DFT results

| formula | symmetry | method | result |
|---|---|---|---|
| Al4PdEuSi2 | P4/mmm, tetragonal | DFT-r2SCAN | 5d-projected local density of states at the Fermi level per eV per europium atom 0.27; 4f-projected local density of states at the Fermi level per eV per europium atom 0.25; 4d-projected local density of states at the Fermi level per eV per palladium atom 0.043; 3p-projected local density of states at the Fermi level per eV per aluminum atom 0.14; 3p-projected local density of states at the Fermi level per eV per silicon atom 0.18 |
| Ni14NbSc | P4/mmm, tetragonal | DFT-r2SCAN | 3d-projected local density of states at the Fermi level per eV per scandium atom 0.21; 4d-projected local density of states at the Fermi level per eV per niobium atom 0.43; 3d-projected local density of states at the Fermi level per eV per nickel atom 1.09 |